Crystal	Space group	Theory	Result
stannite-type Cu₂FeSnSe₄	-	r2SCAN	average QTAIM charge of Cu 0.43 e; average QTAIM charge of Fe 0.93 e; average QTAIM charge of Sn 1.18 e; average QTAIM charge of Se -0.74 e
Ba3Ga2HfO8	P-3m1	r2SCAN	average QTAIM charge of Ba 1.58 e; average QTAIM charge of Ga 1.87 e; average QTAIM charge of Hf 2.69 e; average QTAIM charge of O -1.40 e
ScIrCuIn	F4̄3m	r2SCAN	average QTAIM charge of Sc 1.60 e; average QTAIM charge of Ir -1.70 e; average QTAIM charge of Cu -0.30 e; average QTAIM charge of In 0.40 e
Mg₂CrRh₉	P4/mmm	r2SCAN	average QTAIM charge of Mg 1.62 e; average QTAIM charge of Cr 1.06 e; average QTAIM charge of Rh -0.48 e
Ca₃NS	C2/c	r2SCAN	average QTAIM charge of Ca 1.32 e; average QTAIM charge of N -2.09 e; average QTAIM charge of S -1.57 e
Fe₅Zn₃	Cmmm	r2SCAN	average QTAIM charge of Fe 0.06 e; average QTAIM charge of Zn -0.10 e
MnGa₅	I4/mcm	r2SCAN	average QTAIM charge of Mn 0.16 e; average QTAIM charge of Ga -0.03 e
Ba₂SrLaS₄	P2/m	r²SCAN+rVV10	average QTAIM charge of Ba 1.35 e; average QTAIM charge of Sr 1.49 e; average QTAIM charge of La 1.79 e; average QTAIM charge of S -1.50 e
CuUI₆	C2	r²SCAN+U+rVV10	average QTAIM charge of Cu 0.38 e; average QTAIM charge of U 1.96 e; average QTAIM charge of I -0.39 e
HfNiP	P6₃/mmc	r2SCAN	average QTAIM charge of Hf 1.80 e; average QTAIM charge of Ni -0.64 e; average QTAIM charge of P -1.16 e
Ba₃GeO₅	P4̄3m	r2SCAN	average QTAIM charge of Ba 1.56 e; average QTAIM charge of Ge 2.38 e; average QTAIM charge of O -1.41 e
Sc₄FeGa	P1̄	r2SCAN	average QTAIM charge of Sc 1.18 e; average QTAIM charge of Fe -2.30 e; average QTAIM charge of Ga -2.41 e